Computed values

BaAg2O2 (No. 141) | MACE-MPA-0 (machine-learned potential) | conventional cell volume 394.7 Å³ | number of formula units Z 4
MgTeO4 (No. 14) | r²SCAN+rVV10 | cell volume (12 atoms) 132.6 Å³ | volume per atom 11.05 Å³